First-principles data

We ran r2SCAN on Mg2B2O5 (P-1) and found that its total spin moment is 0.00 μB/formula unit.

We ran r2SCAN on the Ta-W-Mo-Al compound TaWMoAl (Pmmm) and found that its total magnetization per formula unit is 0.00 μB.

When the Li-Ca-Pd compound Li16Ca6Pd7 (Fm-3m) is calculated with r2SCAN, the magnetic moment per formula unit is 0.00 μB.

We ran revPBE on potassium red bronze (KMo3O9) and found that its total spin moment per formula unit is 0.00 μB.

We ran r2SCAN on Mg2FeGa3 (Cmcm) and found that its magnetic moment is 2.08 μB per formula unit.

When the lithium silver bismuth oxide Li2AgBiO4 (P2/m) is calculated with r2SCAN, the net moment per formula unit is 0.00 μB.

We ran r2SCAN on PrHoAl4 (F-43m) (remark: 4f moments left out) and found that its net magnetic moment is 0.00 μB per formula unit.

When the Ta-Co-Ni compound TaCoNi (Imma) is calculated with r2SCAN, the net moment per formula unit is 0.00 μB.